{"compound": "Mg2NbN3", "space_group": "Cmc21", "method": "HSE06", "calculated band gap [eV]": 3.80}
{"compound": "SrCu2P2", "space_group": "P4/nmm", "method": "r²SCAN", "resistivity times mean free path along worst axis [×10⁻¹⁶ Ω m²]": 50.9}
{"compound": "quadruple perovskite NdCu3Fe4O12", "method": "r²SCAN+U", "remark": "4f levels left out", "energy above hull [meV/atom]": 0.0, "density [g/cm³]": 6.15, "net moment without 4f moments [μB per formula unit]": 0.00}
{"compound": "α-W(100) contact on Ba3Nb2O8(01-12)", "method": "r²SCAN+rVV10 with HSE06 band edges", "remark": "this method failed a lab check: a barrier's change between two metals on one substrate", "electron barrier [eV]": 1.93, "hole barrier [eV]": 4.26}
{"compound": "Fe3In", "space_group": "Pm-3m", "method": "HSE06", "volume [Å³ per atom]": 14.6}
{"compound": "HoTeI", "space_group": "Pmmn", "method": "r²SCAN+rVV10", "mean electron mass [electron masses]": 0.68}
{"compound": "LiIr(SO4)2", "space_group": "C2/m", "method": "r²SCAN", "field gradient Vzz (Li) [×10²¹ V/m²]": -0.131, "quadrupole coupling size (Li) [MHz]": 0.127, "highest NQR line (Li) [MHz]": 0.063, "field gradient Vzz (S) [×10²¹ V/m²]": -3.18, "field gradient's asymmetry (S)": 0.24}
{"compound": "RbVF4·2H2O", "space_group": "C2/c", "method": "r²SCAN+U", "energy above hull [meV/atom]": 0.0, "density [g/cm³]": 2.93}